Simulation summary

[DFT (r2SCAN)] InPS2Se2 (P1): lowest optical phonon at the zone centre (negative if imaginary) = 62.74 cm⁻¹, mean linear thermal expansion coefficient at 300 K = 13.40 10⁻⁶/K, mean Grüneisen parameter at 300 K = 0.592, heat capacity at constant pressure at 300 K = 134.28 J/(mol K), entropy at 298.15 K = 200.04 J/(mol K)
[DFT (r2SCAN)] hexagonal barium oxide (BaO) (P63/mmc, No. 194): lowest optical phonon at the zone centre (negative if imaginary) = 76.39 cm⁻¹, mean linear thermal expansion coefficient at 300 K = 9.384 10⁻⁶/K, thermal expansion coefficient across the c axis at 300 K = 5.628 10⁻⁶/K, thermal expansion coefficient along the c axis at 300 K = 16.90 10⁻⁶/K, mean Grüneisen parameter at 300 K = 1.114, heat capacity at constant pressure at 300 K = 46.72 J/(mol K); vs expt.: BaO (Fm-3m): linear thermal expansion coefficient 12.8 10⁻⁶/K, Grüneisen parameter 1.56, heat capacity 47.3 J/(mol K) (298.15 K); BaO (NaCl type, Fm-3m): linear thermal expansion coefficient 12.8 10⁻⁶/K (mean coefficient on heating, labelled alpha-1000); BaO (cubic, Fm-3m): linear thermal expansion coefficient 17.8 10⁻⁶/K